formula, space group, functional, remark, result
GeO2 (germanium dioxide), "I41/amd, #141", r2SCAN+D3(BJ), -, unit cell volume (Z = 4) 124.9 Å³
Pb6Ge5Sn, P3m1, MACE-MPA-0 (machine-learned potential), doubtful: it relaxed to a cell whose proportions differ from the given one's by over 8%, unit cell volume 360.2 Å³; number of atoms in the cell 12; volume per atom 30.01 Å³